Formula  Space group  System  Theory  Greatest distance moved by any host atom [Å]
hexagonal zirconium cobalt silicide (ZrCo3Si2)  P6/mmm, hexagonal  neutral point defect C(i), 36-atom cell  r2SCAN  0.252
triclinic Ba4Sn2Bi5 intermetallic  P-1, triclinic  neutral point defect O(i), 33-atom cell  PBEsol  0.506
cubic PtZn7 intermetallic  Fm-3m, cubic  neutral point defect C(i), 32-atom cell  r2SCAN  0.115
rhombohedral Rb3NbSe3Te  R3m, rhombohedral  neutral point defect Rb(i), 32-atom cell  r2SCAN  1.201